First-principles data

At the PET-OMAD-S (machine-learned potential) level, orthorhombic IrB2 (space group Pmmn, No. 59) shows a cell volume of 56.07 Å³ and a number of atoms in the cell of 6.